Compound  Space group  System  Functional  Lattice thermal conductivity along c at 300 K by the Boltzmann equation in r2SCAN [W/(m K)]
PdBe$_{2}$Se$_{2}$S  P-4m2  temperature: 300  DFT-r2SCAN  5.88